DFT results

chalcopyrite BeSiAs2 in I-42d by DFT (r2SCAN) -> rms displacement at 298 K (Be, c) 0.091 Å, rms displacement at 298 K (Be, perpendicular to c) 0.090 Å, rms displacement at 298 K (Si, c) 0.076 Å, rms displacement at 298 K (Si, perpendicular to c) 0.076 Å, rms displacement at 298 K (As, c) 0.075 Å, rms displacement at 298 K (As, perpendicular to c) 0.075 Å